First-principles data

Q: What does r2SCAN+rVV10 with HSE06 band edges give for a ZnTe(110) (F-43m)/BaSnO$_3$(100) (Pm-3m) junction?
A: The valence offset (film less substrate) is 2.53 eV and the conduction offset (film less substrate) is 1.98 eV.

Q: What does optPBE-vdW give for GeSiCSn in Cm?
A: The density of states within about 0.4 eV of the Fermi level is 0.051 states/eV per atom.

Task: estimate the r2SCAN+rVV10 with HSE06 band edges result for Al on the Cd site in AlCdSbS in R3m, No. 160.
Answer: transition level above valence band (+1/0) 1.02 eV and transition level below conduction band (+1/0) 0.02 eV

Task: estimate the r2SCAN result for Zn$_2$EuBa$_2$ in Cmcm, No. 63.
Answer: density 4.94 g/cm³, energy above competing phases 43 meV/atom, cohesive energy 2.00 eV/atom and states at Fermi level 0.89 per eV per atom